According to hybrid DFT (HSE06), tetragonal PdSO4 (P42/m) has a computed band gap of 3.59 eV.
According to DFT (r2SCAN), tetragonal strontium manganese palladium arsenide Sr2MnPd4As3 (P-4m2) has a field gradient Vzz (Sr) of 1.35 ×10²¹ V/m², a field gradient's asymmetry (Sr) of 0.74, a quadrupole coupling size (Sr) of 9.99 MHz, a highest NQR line (Sr) of 1.59 MHz, a field gradient Vzz (Mn) of 2.58 ×10²¹ V/m² and a field gradient's asymmetry (Mn) of 0.00.
At the DFT (r2SCAN) level, a film of Al0.7Zr0.3O1.65 on GaN (remark: a learned potential made the glass) shows an insulator density of 3.708 g/cm³ and an insulator's optical permittivity of 3.218.
At the DFT (LDA) level, chalcopyrite ZnSiP2 (I-42d) shows a volume of 18.3 Å³/atom.
At the r2SCAN+rVV10 level, monoclinic zirconium niobium telluride Zr2NbTe4 (C2/m) shows a magnetic moment of 0.00 μB/atom.
At the DFT (r2SCAN) level, orthorhombic Cm3P2S (Immm) shows a net moment of 0.00 μB per formula unit.
According to SevenNet-l3i5 (machine-learned potential), hexagonal tungsten niobium carbide WNb5C6 (P-6m2) has a shear modulus (Hill average) of 135.4 GPa, a Young's modulus (Hill average) of 348.5 GPa, an elastic constant C11 of 429.5 GPa, an elastic constant C12 of 176.9 GPa, an elastic constant C13 of 152.0 GPa and an elastic constant C33 of 670.7 GPa.
According to SevenNet-0 (machine-learned potential), Na2MgCdF6 (R3) has a lowest optical phonon at the zone centre (negative if imaginary) of 70.43 cm⁻¹.
At the r2SCAN+rVV10 and r2SCAN level, monoclinic Mg2P2Se6 (C2/m) shows a hole Frohlich coupling of 0.854, a hole polaron binding of 30 meV, a hole polaron mass of 0.93 m_e and a mean longitudinal polar phonon of 35 meV.
According to DFT (r2SCAN), tetragonal Mn-Pt-Zn compound MnPt15Zn4 (P4/mmm) has a states at the Fermi level of 0.80 per eV per atom.
According to DFT (r2SCAN), V3W2Si3 (Ibam) has a field gradient Vzz (W) of -6.78 ×10²¹ V/m² and a field gradient's asymmetry (W) of 0.00.
At the r2SCAN+rVV10 level, orthorhombic gallium sulfide Ga2S3 (Cmc21) shows a hole mass (along b) of 0.59 m_e, a hole mass (along a) of 1.1 m_e and a hole mass (along c) of 3.0 m_e.